Simulation summary

| compound | symmetry | system | functional | remark | result |
|---|---|---|---|---|---|
| Bi2La6As3Te | C2/m, no. 12 | - | r²SCAN+rVV10 | - | electric field gradient V_zz at Bi 1.81 ×10²¹ V/m²; bismuth electric field gradient (EFG) asymmetry parameter 0.07; size of the Bi NMR quadrupolar coupling C_Q 18.5 MHz; highest zero-field quadrupole resonance frequency of the Bi nuclei 3.08 MHz; electric field gradient V_zz at Te -2.62 ×10²¹ V/m²; tellurium electric field gradient (EFG) asymmetry parameter 0.63 |
| FeBa2As2 | Ibam, no. 72 | - | r²SCAN+rVV10 | - | volume scaling exponent of the magnetic moment 0.18; inverse volume compressibility 42.9 GPa |
| Bi4Al2Sr3 (110) surface | C2/c, no. 15 | terminated by half a layer of Sr over Bi, from the bulk band edges | r²SCAN+rVV10 | - | surface IP 2.98 eV |
| cubic antiperovskite SnCa3O | - | +1.5% biaxial (111) strain at constant perpendicular cell length | vdW-DF2 | - | lowest ω_opt(Γ) (< 0 if imaginary) 94.74 cm^-1 |
| Ga6Mg2Y | P6/mmm, no. 191 | - | DFT (r2SCAN) | - | mean Bader atomic volume of yttrium 16.1 Å3; mean Bader atomic volume of magnesium 7.0 Å3; mean Bader atomic volume of gallium 23.4 Å3 |
| Pt6CoMn | P4/mmm, no. 123 | - | r²SCAN + spin-orbit coupling | - | magnetocrystalline anisotropy coefficient 2.41 MJ/m³; magnetocrystalline anisotropy (MCA) 0.89 meV per magnetic atom |
| YLi2CsBr6 | P1, no. 1 | cadmium at the lithium position (site 2 of 2), substituted fraction x = 1/6 | DFT (r2SCAN) | - | substitution energy 3.06 eV |
| In6Mg6La | Immm, no. 71 | - | DFT (r2SCAN) | metallic, and in good metals electrons carry most of the heat | K/G 1.75; compressional wave velocity 4.02 km/s; transverse elastic wave velocity v_t 2.29 km/s; Debye velocity 2.55 km/s; Debye temp. 262 K; glass limit of κ_lat 0.57 W m⁻¹ K⁻¹ |
| AgTa4Te8 | R-3m | - | r²SCAN+rVV10 | - | absorption cross section per unit volume of a small sphere in water from 400 to 700 nm 16 μm²/μm³; absorption cross section per unit volume of a small sphere in water from 700 to 1350 nm 7.0 μm²/μm³ |
| InZn2PdSr | Imm2, no. 44 | - | DFT (r2SCAN) | - | color coordinate L* 90; color coordinate a* -1; b* coordinate in CIELAB colour space 10; CIELAB chroma C* 10 |
| Ta4Bi5NaO18 | Cm, no. 8 | - | DFT (r2SCAN) | - | energy above the ground-state hull 0.0 meV per atom; cohesive energy per atom 5.72 eV/atom; ρ_calc 9.12 g/cc; heat of formation with spin-orbit effects included -2.225 eV/atom |
| tetragonal H4NI | - | - | M08-HX | - | computed band gap 6.80 eV |
| Hg2Ca3 | P4/mbm, no. 127 | - | DFT (r2SCAN) | - | visible light transmittance of a 10 nm film 46 %; spectral extent of optical hyperbolicity 0.00 eV; average interband ε₂ between 800 and 2500 nm 32 |
| Ta2TiHfB4 | Pmm2, no. 25 | - | DFT (r2SCAN) | - | interband ε_2 at 3 eV 15; interband ε_2 at 5 eV 11 |
| CoC2N4H2 | Pnnm | - | DFT (r2SCAN) | - | local magnetic moment on Co 2.53 Bohr magnetons |
| In2MoSbO8 | Cmmm, no. 65 | - | hybrid DFT (HSE06) | not the ground state | lowest ω_opt(Γ) (< 0 if imaginary) 115.8 cm^-1 |